Calculations on Zn₃Mo (#65) with r2SCAN yield a nearest neighbours (Mo–Zn) of 2.67 Å and a nearest neighbours (Zn–Zn) of 2.67 Å.

Calculations on Pt₄PdCa₂Si₃ (#115) with r2SCAN yield an interband ε2 (0.5 eV) of 87, an interband ε2 (0.75 eV) of 41, an interband ε2 (1 eV) of 27, an interband ε2 (1.25 eV) of 23, an interband ε2 (1.5 eV) of 19 and an interband ε2 (2 eV) of 16.

With r2SCAN, we obtain for NiW₂B₂ (#127) a plasma frequency of 4.48 eV, a rms Fermi velocity of 4.84 ×10⁵ m/s, a resistivity times mean free path of 12.3 ×10⁻¹⁶ Ω m², a lowest plasma frequency of 4.30 eV, a highest plasma frequency of 4.57 eV and a resistivity times mean free path along best axis of 11.9 ×10⁻¹⁶ Ω m².

With r2SCAN with HSE06 band edges, we obtain for the Sb_{Ge} defect in Sr₃GeO₅ (#130) (remark: further charges may be stable) an emission width at 300 K (hole capture at charge -1) of 0.63 eV.

Calculations on AlVO₃ (#148) with r2SCAN yield an energy of formation of -2.9 eV per atom.

With r2SCAN, we obtain for Zn₆AuIr₅ (#71) a resistivity times mean free path along worst axis of 14.3 ×10⁻¹⁶ Ω m².

Calculations on I-4 Zr3Te(100) on R32 Ni3Se2(10-11) with r2SCAN+rVV10 yield a work of separation of 2.57 J/m², a shortest distance across of 2.42 Å and a contact potential of -1.38 eV.

Calculations on Cu₃₄Zr₂₃Fe₂₁P₂₂ metallic glass with r2SCAN (remark: a learned potential made the glass) yield a density of 6.993 g/cm³ and a formation energy of -0.390 eV/atom.

Calculations on ordered LiTa₀.₅Nb₀.₅FeSn (#115) ((1,1) superlattice) with HSE06 yield a calculated band gap of 1.3 eV.

Calculations on Co₂RuScC (#123) ((001) plane strained biaxially by +1%) with optB88-vdW yield a density of states within about 0.2 eV of the Fermi level of 0.435 states/eV per atom, a spin polarisation near the Fermi level of -49.49 %, a largest spin moment on one atom of 0.546 μB, an energy relative to the unstrained cell of 3.247 meV/atom and a mean in-plane stress, positive in tension of 4.351 GPa.

Calculations on Cs₄H₂IBr (#10) with r2SCAN+rVV10 yield an energy above hull of 53 meV/atom, a cohesive energy of 2.40 eV/atom, a density of 3.75 g/cm³ and a formation energy with spin-orbit coupling of -1.060 eV/atom.

Calculations on CdBeSi₂As₄ (#82) (-0.75% uniaxial deformation along [001]) with r2SCAN yield a lowest optical phonon at the zone centre (negative if imaginary) of 78.24 cm⁻¹.

Calculations on C₃₈H₃₄N₆ (#2) with r2SCAN+rVV10 yield a volume of 9 Å³ per atom.

With r2SCAN+rVV10, we obtain for GaCsS₃ (#14) a mean phonon frequency (Cs) of 49 cm-1, a mean phonon frequency (Ga) of 188 cm-1 and a mean phonon frequency (S) of 237 cm-1.

With HSE06 + SOC, we obtain for holes in Ba2BiScO5 (Cmc21) (remark: The holes are so heavy that they may hop rather than move in bands, which the calculation assumes) a Seebeck coefficient at 900 K (doping 1e+18 per cm³) of 838 μV/K, a Seebeck coefficient at 900 K (doping 1e+19 per cm³) of 640 μV/K, a Seebeck coefficient at 900 K (doping 1e+20 per cm³) of 441 μV/K and a Seebeck coefficient at 900 K (doping 1e+21 per cm³) of 240 μV/K.

With r2SCAN, we obtain for zinc blende beryllium monosulfide (#216) an electronic permittivity of 4.93, a lowest optical vibration at Γ of 560 cm⁻¹ and a highest vibration at Γ, with the longitudinal shift of 671 cm⁻¹.

With r2SCAN, we obtain for Ga₃Cu₂Ba (#63) a bulk modulus of 75 GPa.

Calculations on rock salt silver monobromide (#225) with r2SCAN yield a mean Bader charge (Ag) of 0.54 e and a mean Bader charge (Br) of -0.54 e.

Calculations on ordered Rb₀.₅K₀.₅Cu₂P (#119) with r2SCAN+rVV10 yield an energy above hull of 115 meV/atom, a cohesive energy of 3.37 eV/atom and a density of 3.84 g/cm³.

With r2SCAN, we obtain for Pb₃K₄O₈ (#166) an energy of formation of -1.3 eV per atom.

With r2SCAN, we obtain for Ni₆Sc₃Ge₂ (#229) an energy of formation of -0.6 eV per atom.

Calculations on GaN(110) (F4̄3m)/ZnAl₂O₄(110) (Fd3̄m) with r2SCAN+rVV10 yield a work of separation of 1.78 J/m², a shortest distance across of 1.83 Å and an interface dipole of -0.348 eV.

With optB86b-vdW, we obtain for FeSi-type manganese silicide ((001) plane strained biaxially by +1.5%) a density of states within about 0.2 eV of the Fermi level of 0.702 states/eV per atom, a spin polarisation near the Fermi level of -47.52 % and a largest spin moment on one atom of 1.047 μB. In the lab, unstrained MnSi (B20, P213) shows an ordered moment of 0.4 μB (for Mn, approximate, low-temperature helical phase).

Calculations on In₂MgBiO₆ (#146) with r2SCAN yield an energy above hull of 82 meV/atom, a cohesive energy of 4.36 eV/atom, a density of 7.24 g/cm³ and a formation energy with spin-orbit coupling of -1.723 eV/atom.

With r2SCAN, we obtain for the V_{Si}⁰ defect in La₄Si₄O₁₃ (#2) (at the Si-rich extreme) a defect formation energy of 0.7 eV.

Calculations on carborundum (#58) with r2SCAN yield a calculated smallest direct gap of 2.267 eV. Experiment gives SiC (cubic, F-43m) a smallest direct gap of 6.0 eV (300 K).

Calculations on Na₃CaFe₂P₃O₁₂ (#167) with HSE06, on the structure from r2SCAN+U, of the electrons alone, at long wavelengths yield a birefringence of 0.003.

Calculations on SnSO4 (Pnma) with r2SCAN+rVV10 yield an energy above hull of 54 meV/atom, a cohesive energy of 4.51 eV/atom, a density of 4.31 g/cm³ and a formation energy with spin-orbit coupling of -1.510 eV/atom. As measured, it has a density of 4.15 g/cm³ (experimental, not X-ray) and a formation enthalpy of -887 kJ/mol (298.15 K).

With r2SCAN + SOC, we obtain for n-type carriers in InBiTe₂ (#160) (remark: The undoped crystal's own electrons and holes change the coefficient by 10 μV/K or more up to 10²⁰ per cm³ at 300 K, up to 10²⁰ at 600 K and up to 10²⁰ at 900 K, and the second set's often at heavier doping and lower temperature too. Those values, of which some even have their sign reversed, hang on the overlap, and on giving electrons and holes the same relaxation time. r2SCAN can close a real gap. HSE06 gives these bands no gap) a highest power factor over relaxation time (300 K) of 17 ×10¹⁰ W/(m K² s), a highest power factor over relaxation time (600 K) of 54 ×10¹⁰ W/(m K² s) and a highest power factor over relaxation time (900 K) of 80 ×10¹⁰ W/(m K² s).

With r2SCAN, we obtain for NiCu (P-6m2) a bulk modulus of 192 GPa.

With r2SCAN, we obtain for K₂CaTe₂O₆ (#166) a mean Bader basin volume (K) of 20.3 Å³, a mean Bader basin volume (Ca) of 11.7 Å³, a mean Bader basin volume (Te) of 20.5 Å³ and a mean Bader basin volume (O) of 18.2 Å³.

With r2SCAN, we obtain for Pt₂RhCr (#139) a states at the Fermi level of 1.07 per eV per atom.